SrSnSe2 in Cm
functional: DFT-LDA
unit cell volume: 221.7 Å³
number of formula units Z: 2

TiRuAgAl in I-4m2
functional: DFT (r2SCAN)
unit cell volume: 120.7 Å³
number of atoms in the cell: 8

LaCu3Al2 in P6/mmm
functional: rev-vdW-DF2
conventional cell volume: 103.7 Å³
number of atoms in the cell: 6

Ti (titanium) in Im-3m
functional: GFN1-xTB (tight binding)
cell volume V: 35.48 Å³
number of atoms in the cell: 2

ordered Hf0.25Zr0.5Ti0.25O2 in P-1
functional: DFT (PBEsol)
unit-cell volume (12 atoms): 144.4 Å³
volume per atom: 12.03 Å³

TaNb2Mn3 in P4/mmm
functional: DFT (r2SCAN)
unit cell volume (6 atoms): 85.09 Å³

tetragonal perovskite TiSnO3 in P4mm
functional: DFT (r2SCAN)
unit-cell volume (5 atoms): 66.30 Å³

MnIrPtAl in I-4m2
functional: DFT (r2SCAN)
cell volume V (8 atoms): 113.0 Å³

Cd2Si2AsP3 in C2
functional: PET-OMAD-S (machine-learned potential)
volume of the conventional unit cell: 345.0 Å³
number of formula units Z: 2

CaZn2P2 in P-3m1
functional: DFT (r2SCAN)
unit-cell volume: 94.95 Å³
number of formula units Z: 1

ZrFe4P2H in P-4n2
functional: DFT (r2SCAN)
cell volume V: 183.7 Å³
number of atoms in the cell: 16

YScCo2Ge4 in Pmma
functional: DFT (r2SCAN)
unit cell volume (Z = 2): 270.9 Å³